At the r2SCAN+rVV10 level, calcium hydride iodide [P4/nmm, #129] shows an electron effective mass of 0.53 electron masses. According to r²SCAN, 4H-SiC(000-1) covered by RhGe has an interface energy of 1.53 J/m².